r2SCAN gives BiC2SnZr4 [P-6m2] a wavelength (dip in reflectance) of 600 nm and a reflectance (dip in reflectance) of 47 %.